Calculated properties

crystal & symmetry & functional & undoped Seebeck coefficient at 900 K in the density-of-states scattering model [μV/K] \\
\hline
InAgSeS & Cc & HSE06 + spin-orbit coupling & -683 \\